Computed values

TaRhSn [F-43m], electrons by r2SCAN with spin–orbit coupling (remark: The undoped crystal's own electrons and holes change the coefficient by 10 μV/K or more up to 10¹⁸ per cm³ at 900 K, and the second set's often at heavier doping and lower temperature too. Those values hang on the gap, and on giving electrons and holes the same relaxation time. HSE06 gives these bands a gap of 1.45 eV) => max. power factor/τ (T = 300 K) 7.8 ×10¹⁰ W/(m K² s), max. power factor/τ (T = 600 K) 19 ×10¹⁰ W/(m K² s), max. power factor/τ (T = 900 K) 37 ×10¹⁰ W/(m K² s)
Ca3Ni6Sb4As2 [Immm] by r2SCAN meta-GGA => enthalpy of formation -0.59 eV/atom
amorphous Ta71Ti15Sc14 oxide by r2SCAN meta-GGA (remark: a learned potential made the glass) => static relative permittivity 20.897
tetragonal Sr2Pd4GeSb3 [P-4m2] by r2SCAN meta-GGA => reflectivity at 450 nm 24 %, reflectivity at 550 nm 57 %, reflectivity at 633 nm 65 %, reflectivity at 650 nm 65 %
tetragonal InGaSn5 [P4/mmm] by r2SCAN meta-GGA => enthalpy of formation 0.19 eV/atom
trigonal BaCaAu2P2 [P-3m1] by r2SCAN meta-GGA => Im ε_inter at ħω = 0.5 eV 14, Im ε_inter at ħω = 0.75 eV 12, Im ε_inter at ħω = 1 eV 7.0, Im ε_inter at ħω = 1.25 eV 5.8, Im ε_inter at ħω = 1.5 eV 8.1, Im ε_inter at ħω = 2 eV 11
monoclinic Sc6Ge2Se3S [C2/m] by r2SCAN meta-GGA => unscreened Drude plasma frequency ħω_p 3.77 eV, minimum unscreened ħω_p over polarizations 3.35 eV, lowest plasmon excitation energy 17.85 eV, fraction of incident sunlight absorbed by an opaque specimen 58 %, T_vis of a 10 nm film 38 %, spectral width of the hyperbolic regime 0.00 eV
orthorhombic CoPtZn6 [Fmmm] by r2SCAN meta-GGA => average volume per atom 13.7 Å^3/atom
cubic calcium sulfide (100)/tetragonal barium titanate (100), fit 2 by r2SCAN+rVV10 with HSE06 band edges => valence-band offset (CaS minus BaTiO3) 1.65 eV, conduction-band offset (CaS minus BaTiO3) 1.77 eV
rhombohedral YIn3Te4 [R-3m] by r2SCAN+rVV10 => enthalpy of formation -0.74 eV/atom
monoclinic KNa2HfF8 [P2/m] by r2SCAN meta-GGA => enthalpy of formation -3.22 eV/atom
LaPd3O4 [Pm-3n] by r2SCAN meta-GGA => G 45.3 GPa, Young modulus 126 GPa, Poisson ratio 0.38, mass per unit volume 8.38 g/cm3, bulk modulus B 182 GPa, universal elastic anisotropy index 0.30
monoclinic Hf2Zr2Co2In5 [P2/m], neutral antisite cobalt on the zirconium sublattice, 33-atom supercell by r2SCAN meta-GGA (remark: doubtful) => largest displacement of a host atom 0.184 Å
cubic Y3Al5S12 [Ia-3d] by r2SCAN meta-GGA => enthalpy of formation -1.69 eV/atom
tetragonal Ti4Ni3Ru [P4/mmm] by r2SCAN meta-GGA => mean Ti Bader volume 9.9 Å3, mean Ni Bader volume 16.3 Å3, mean Ru Bader volume 21.0 Å3
beta-MgMoO4 by r2SCAN meta-GGA => ion-clamped dielectric constant 3.17, frequency of the lowest-lying optic mode at the zone centre 41 cm^-1, highest Γ-point phonon frequency including LO–TO splitting 1025 cm^-1
monoclinic Ba4MgPu3O12 [C2/m] by r2SCAN meta-GGA => enthalpy of formation -3.17 eV/atom
Ba5Y8Co4O21 [I4/m] by r2SCAN+U shifted to the HSE06 gap => refractive index perpendicular to the c axis at 589 nm 2.07, refractive index for 589 nm light polarised parallel to the c-axis 2.03
monoclinic AsSeS [C2/m] by r2SCAN+rVV10 => S–S nearest-neighbor distance 2.05 Å, first-neighbor distance r(As–Se) 2.38 Å
Tl2ZnSnF6 [R-3], 119Sn Mössbauer spectrum by r2SCAN meta-GGA => Sn isomer shift relative to CaSnO3 or SnO2 4.45 mm/s, ΔE_Q(Sn) -0.19 mm/s, Sn-site V_zz 2.25 ×10²¹ V/m², Sn quadrupolar asymmetry parameter η_Q 0.00
tetragonal RbNa2TaSe4 [I-42m] by MACE-MPA-0 (machine-learned potential) => average volume per atom 33.0 Å^3/atom
orthorhombic BiWO4 [Cmcm] by r2SCAN+U => G 65.4 GPa, Young modulus 170 GPa, Poisson ratio 0.30, mass per unit volume 9.20 g/cm3, bulk modulus B 127 GPa, universal elastic anisotropy index 1.7
hexagonal PdTe, uniaxially strained by +2.4% along [1-100], zero transverse strain by r2SCAN+rVV10 => DOS near E_F (about ±0.2 eV) 0.516 states/eV per atom, ΔE vs. the undeformed cell 5.140 meV/atom, σ_uniaxial (tensile > 0) 3.154 GPa
rhombohedral Rb3TaTe3Se [R3m] by r2SCAN+rVV10 => average volume per atom 40.5 Å^3/atom
rhombohedral MgZrO3 [R-3] by r2SCAN meta-GGA => mass per unit volume 4.68 g/cm3, decomposition energy ΔE_d (compound minus competing phases) 70 meV/atom, cohesion energy 6.55 eV/atom
TiNi2B4 [Immm] by r2SCAN meta-GGA => absolute value of the nuclear quadrupole coupling constant of nickel 12.5 MHz, highest nuclear quadrupole resonance frequency of nickel 6.51 MHz
orthorhombic CaNiIn [Pnma] by r2SCAN meta-GGA => T_vis of a 10 nm film 27 %, spectral width of the hyperbolic regime 0.00 eV, average imaginary part of the interband relative permittivity (800–2500 nm) 35
melt-quenched amorphous germanium-silicon-tellurium-selenium (29 at.% Ge, 9 at.% Si, 47.7 at.% Te and 14.3 at.% Se) by r2SCAN+D3 (remark: a learned potential made the glass) => formation energy per atom (ΔE_f) -0.026 eV/atom
(010)-oriented orthorhombic MoPAs surface [Cmc2_1], film 11.5 angstroms in thickness by MACE-MPA-0 (machine-learned potential) => surface formation energy 0.80 J/m2
Rb2TeO2F4 [I4/m], -2.25% uniaxial strain along [100], other dimensions held by DFT (PBEsol) => calculated E_g^dir 3.202 eV
tetragonal B3P2Sb [P-4m2] by HSE06 hybrid DFT => minimum optical phonon frequency ω_min at the Γ point (imaginary modes negative) 106.9 cm^-1
WC-type NbN, electron transport by r2SCAN with spin–orbit coupling (remark: The undoped crystal's own electrons and holes change the coefficient by 10 μV/K or more up to 10²¹ per cm³ at 300 K, up to 10²¹ at 600 K and up to 10²¹ at 900 K, and the second set's often at heavier doping and lower temperature too. Those values, of which some even have their sign reversed, hang on the overlap, and on giving electrons and holes the same relaxation time. r2SCAN can close a real gap. HSE06 gives these bands no gap) => max. power factor/τ (T = 300 K) 1.4 ×10¹⁰ W/(m K² s), max. power factor/τ (T = 600 K) 2.9 ×10¹⁰ W/(m K² s), max. power factor/τ (T = 900 K) 2.5 ×10¹⁰ W/(m K² s)